Computed values

amorphous Si47Al35Zr18 oxide was studied in r²SCAN (remark: a learned potential made the glass), where its ε(0) equals 7.228.